Simulation summary

- Br5CK2OOs in No. 62, 189Os Mössbauer spectrum: r2SCAN+rVV10 isomer shift δ at the Os site referred to the iridium-189 source 0.62 mm/s